DFT results

According to r2SCAN meta-GGA, Rh3AuAl4 [#123] has an E_above_hull of 42 meV per atom, a cohesive energy per atom of 5.20 eV/atom, a DOS(E_F) of 0.24 per eV per atom, a bare linear specific-heat coefficient γ_b of 4.48 mJ/(mol K²), a ρ_calc of 9.15 g/cm3 and a ΔH_f (incl. SOC) of -0.938 eV/atom.